Crystal	Space group	Functional	Result
Al₅Cr	P6₃22	r2SCAN meta-GGA	energy of formation -0.1 eV per atom
AgZnInTe3	Cm	r2SCAN+rVV10 and r2SCAN	largest shear thickness coupling k2 0.2 %; largest clamped film e31f 0.07 C/m²; largest harvesting figure 0 GPa